Computed values

Calculations on MgVPd2 intermetallic in #123 with r²SCAN yield a minimum vanadium–palladium bond distance d_min of 2.72 Å and a minimum magnesium–palladium bond distance d_min of 2.76 Å.

With r2SCAN+rVV10, we obtain for KLaAg2Sb2 in P-3m1 a minimum silver–antimony bond distance d_min of 2.74 Å, a minimum lanthanum–antimony bond distance d_min of 3.35 Å and a minimum potassium–silver bond distance d_min of 3.64 Å.

With r²SCAN, we obtain for α-ThC2 a smallest carbon–carbon separation d_min of 1.32 Å and a minimum thorium–carbon bond distance d_min of 2.44 Å.

Calculations on ZrIrSi2 (zirconium iridium silicide) in #63 with r²SCAN yield a minimum iridium–silicon bond distance d_min of 2.34 Å and a minimum zirconium–silicon bond distance d_min of 2.83 Å.

Calculations on Ti9In3C2 (titanium indium carbide) in #164 with r²SCAN yield a minimum titanium–carbon bond distance d_min of 2.12 Å and a minimum titanium–indium bond distance d_min of 2.98 Å.

Calculations on Na4Ce3InS8 in R-3m with r²SCAN yield a minimum indium–sulfur bond distance d_min of 2.73 Å, a minimum cerium–sulfur bond distance d_min of 2.83 Å and a minimum sodium–sulfur bond distance d_min of 2.92 Å.

Calculations on Ga3AsS3 in Cm with r²SCAN yield a minimum gallium–sulfur bond distance d_min of 2.20 Å and a minimum gallium–arsenic bond distance d_min of 2.42 Å.

With r²SCAN, we obtain for BaPd3Ag9 in C2/m a smallest silver–silver separation d_min of 2.72 Å, a minimum palladium–silver bond distance d_min of 2.72 Å and a minimum barium–silver bond distance d_min of 3.35 Å.

Calculations on AgVF5 (silver vanadium fluoride) in #15 with r2SCAN+U yield a minimum vanadium–fluorine bond distance d_min of 1.77 Å and a minimum silver–fluorine bond distance d_min of 2.40 Å.

Calculations on Sc2PdCuAl4 in Amm2 with r²SCAN yield a minimum copper–aluminum bond distance d_min of 2.48 Å, a minimum palladium–aluminum bond distance d_min of 2.51 Å, a minimum scandium–copper bond distance d_min of 2.72 Å and a minimum scandium–palladium bond distance d_min of 2.72 Å.

With r2SCAN+U, we obtain for NiSeO2 in #1 a minimum selenium–oxygen bond distance d_min of 1.67 Å and a minimum nickel–oxygen bond distance d_min of 1.94 Å.

Calculations on CaYPtSi3 (calcium yttrium platinum silicide) in #44 with r²SCAN yield a smallest silicon–silicon separation d_min of 2.33 Å, a minimum platinum–silicon bond distance d_min of 2.37 Å, a minimum yttrium–silicon bond distance d_min of 3.07 Å and a minimum calcium–silicon bond distance d_min of 3.08 Å.

With r²SCAN, we obtain for Na2Li2CeO4 (sodium lithium cerium oxide) in #12 a minimum lithium–oxygen bond distance d_min of 1.90 Å, a minimum cerium–oxygen bond distance d_min of 2.19 Å and a minimum sodium–oxygen bond distance d_min of 2.43 Å.

Calculations on AgZn2AlO4 (silver zinc aluminum oxide) in #121 with r²SCAN yield a minimum aluminum–oxygen bond distance d_min of 1.77 Å, a minimum zinc–oxygen bond distance d_min of 1.99 Å and a minimum silver–oxygen bond distance d_min of 2.31 Å.

Calculations on Cu2MnGaSe4 (copper manganese gallium selenide) in #121 with r²SCAN yield a minimum copper–selenium bond distance d_min of 2.40 Å, a minimum gallium–selenium bond distance d_min of 2.42 Å and a minimum manganese–selenium bond distance d_min of 2.50 Å.

With r²SCAN, we obtain for ordered Mg0.5Cd0.5S in #12 a minimum magnesium–sulfur bond distance d_min of 2.49 Å and a minimum cadmium–sulfur bond distance d_min of 2.53 Å.

Calculations on Ba2P7Br in #11 with r2SCAN+rVV10 yield a smallest phosphorus–phosphorus separation d_min of 2.14 Å, a minimum barium–phosphorus bond distance d_min of 3.31 Å and a minimum barium–bromine bond distance d_min of 3.33 Å.

Calculations on C14H20CoSi2 in #4 with r2SCAN+rVV10 yield a minimum carbon–hydrogen bond distance d_min of 1.08 Å, a smallest carbon–carbon separation d_min of 1.41 Å, a minimum silicon–carbon bond distance d_min of 1.87 Å and a minimum cobalt–carbon bond distance d_min of 2.04 Å.

With r2SCAN+rVV10, we obtain for InSbS in #12 a minimum indium–sulfur bond distance d_min of 2.55 Å and a minimum indium–antimony bond distance d_min of 2.78 Å.

Calculations on Ti5MoPt2 in I4/mmm with r²SCAN yield a minimum titanium–platinum bond distance d_min of 2.72 Å, a minimum titanium–molybdenum bond distance d_min of 2.74 Å and a smallest titanium–titanium separation d_min of 2.74 Å.

With r²SCAN, we obtain for Sc5RhPt4 intermetallic in #123 a minimum scandium–rhodium bond distance d_min of 2.81 Å and a minimum scandium–platinum bond distance d_min of 2.83 Å.

With r²SCAN, we obtain for Am2Nb2O7 (americium niobium oxide) in #36 a minimum niobium–oxygen bond distance d_min of 1.92 Å and a minimum americium–oxygen bond distance d_min of 2.39 Å.

With r²SCAN, we obtain for CoRh2Pt8 in C2/m a smallest platinum–platinum separation d_min of 2.70 Å, a minimum cobalt–platinum bond distance d_min of 2.71 Å and a minimum rhodium–platinum bond distance d_min of 2.73 Å.

Calculations on Tl2AgZnBr5 (thallium silver zinc bromide) in #36 with r2SCAN+rVV10 yield a minimum zinc–bromine bond distance d_min of 2.39 Å, a minimum silver–bromine bond distance d_min of 2.72 Å and a minimum thallium–bromine bond distance d_min of 3.17 Å.

Calculations on BaU4O10 in I4/mmm with r2SCAN+U yield a minimum uranium–oxygen bond distance d_min of 2.21 Å and a minimum barium–oxygen bond distance d_min of 2.68 Å.

With r²SCAN, we obtain for DyCoC2 (dysprosium cobalt carbide) in #38 a smallest carbon–carbon separation d_min of 1.38 Å, a minimum cobalt–carbon bond distance d_min of 1.92 Å and a minimum dysprosium–carbon bond distance d_min of 2.62 Å.

With r²SCAN, we obtain for Zr5RhCu4 intermetallic in #123 a minimum zirconium–copper bond distance d_min of 2.81 Å and a minimum zirconium–rhodium bond distance d_min of 2.83 Å.

Calculations on Sm2CoGe2 (samarium cobalt germanide) in #12 with r²SCAN yield a minimum cobalt–germanium bond distance d_min of 2.40 Å and a minimum samarium–germanium bond distance d_min of 2.95 Å.

With r2SCAN+rVV10, we obtain for SrBiAuTe3 (strontium bismuth gold telluride) in #11 a smallest gold–gold separation d_min of 2.86 Å, a minimum gold–tellurium bond distance d_min of 2.89 Å, a minimum bismuth–tellurium bond distance d_min of 3.09 Å and a minimum strontium–tellurium bond distance d_min of 3.36 Å.

Calculations on Rb4CdPu3O12 (rubidium cadmium plutonium oxide) in #229 with r2SCAN+U yield a minimum plutonium–oxygen bond distance d_min of 1.94 Å, a minimum cadmium–oxygen bond distance d_min of 2.36 Å and a minimum rubidium–oxygen bond distance d_min of 3.03 Å.

With r²SCAN, we obtain for TiMnCoGa intermetallic in #47 a minimum manganese–gallium bond distance d_min of 2.57 Å and a minimum titanium–cobalt bond distance d_min of 2.57 Å.

With r2SCAN+rVV10, we obtain for AgOsOCl4 in P-1 a minimum osmium–oxygen bond distance d_min of 1.81 Å, a minimum osmium–chlorine bond distance d_min of 2.33 Å and a minimum silver–chlorine bond distance d_min of 2.60 Å.